Simulation summary

According to r2SCAN+rVV10, the rhombohedral InF3(0001)/rhombohedral RhF3(0001) interface has an interface separation energy of 2.40 J/m^2, a shortest interatomic distance across the interface of 1.98 angstrom and a potential step due to the interface dipole of -0.10 eV.